First-principles data

## Ti2HfN3Cl3 [Pmmn, orthorhombic]
r²SCAN+rVV10 results
E_f: -2.0 eV per atom

## CdAg2 [R-3m, rhombohedral], at the lattice parameters of Ag2In
PBEsol results
phonon-limited basal-plane resistivity at 300 K: 5.665 uOhm cm
c-axis resistivity due to electron-phonon scattering at 300 K: 4.281 uOhm cm
electron-phonon coupling constant λ: 0.302
electron mean free path λ (300 K): 20.81 nm

## CaSi2Ge2 [P-3m1]
PBEsol results
mean atomic volume: 21 Å³ per atom

## GeSiS4 [I-4]
PBE results
hole effective mass (harmonic mean over directions): 1.139 m_e

## Zr2N2S [P-3m1, trigonal]
r²SCAN results
magnetic moment per atom: 0.0 μB/atom

## ordered Cd0.5Zn0.5Se [P-4m2, tetragonal], uniaxially strained by -1% along [001]
PET-OMAD-S (machine-learned potential) results
strain energy per atom: 0.275 meV/atom
applied uniaxial stress (σ > 0 for tension): -0.352 GPa

## FeKF3 [R-3m, rhombohedral]
r²SCAN results
maximum atomic magnetic moment μ_max: 3.41 μ_B
spontaneous magnetization: 0.00 T
energy gain of the FM state over the most stable alternative spin configuration: -71 meV per magnetic atom
observed: FeKF3 (perovskite, Pm-3m): ordered moment = 4.4 μB (for Fe, neutron diffraction)

## LiZnGe [P63mc]
PBEsol results
electron-phonon resistivity at 300 K: 23 uOhm cm

## WHf2O7 [C2, monoclinic]
PBE results
E_f: -2.9 eV per atom

## ZnBeS2 [P-4m2, tetragonal]
PBE results
lowest zone-centre optic mode frequency (negative when imaginary): 145.8 cm-1
mean electronic dielectric constant ε∞: 5.592
orientationally averaged refractive index in the long-wavelength limit: 2.365
birefringence (ne − no): 0.027

## ordered Sn0.25Si0.25Ge0.5O2 [P2/m, monoclinic]
rigid-ion Morse (force field) results
incompressibility: 271 GPa

## HgRaPo2 [I4/mcm, tetragonal]
r²SCAN+rVV10 results
elastic shear modulus: 18.3 GPa
Young's modulus E: 46.2 GPa

## SrLiPo3 [P4/nmm, tetragonal]
r²SCAN+rVV10 results
E_f: -1.0 eV per atom

## ordered Sr0.5Ca0.5TeO3 [P2_1/c, monoclinic]
r²SCAN results
volumetric mass density: 4.91 g/cm^3
E_coh per atom: 4.64 eV per atom

## Rb2SF6 [P-3m1, trigonal]
r²SCAN results
volumetric mass density: 3.67 g/cm^3
E_coh per atom: 3.31 eV per atom

## Be3Ru2Sc [P6/mmm, hexagonal]
PBE results
E_f: -0.3 eV per atom

## Ge2P2S6 [C2/m, monoclinic]
DD-RSH-CAM with spin-orbit coupling results
offset of the lowest direct gap above the band gap calculated with DD-RSH-CAM: 0.50 eV

## Sc2PoO2 [I4/mmm, tetragonal]
HSE06 results
theoretical Eg (direct): 1.84 eV

## K2ZnSn2Se6 [P4/ncc]
r²SCAN+rVV10 results
mp* (large electron polaron): 0.692 m_e
Fröhlich polaron mass for holes: 1.498 m_e
Fröhlich polaron coupling constant αe of conduction-band electrons: 1.29
Eb of the large electron polaron: 28.6 meV
dimensionless Fröhlich parameter α (holes): 1.85
Eb of the large hole polaron: 41.2 meV

## NbCa2N3 [P-1, triclinic]
HSE06 results
theoretical Eg (direct): 2.41 eV

## Cs2KAgF6 [Fm-3m]
r²SCAN results
volumetric mass density: 4.48 g/cm^3
formation energy with respect to competing phases: -39 meV/atom
E_coh per atom: 3.41 eV per atom

## OsRbO3 [P6_3/mmc, hexagonal]
r²SCAN results
volumetric mass density: 7.74 g/cm^3
E_coh per atom: 4.91 eV per atom

## NiLaGe(10-11) [P-6m2, hexagonal]
RPBE results
DFT-RPBE adsorption energy E_ads of Cl: -2.24 eV

## TlYI4 [P2/c]
r²SCAN results
volumetric mass density: 4.75 g/cm^3
formation energy with respect to competing phases: 37 meV/atom
E_coh per atom: 3.19 eV per atom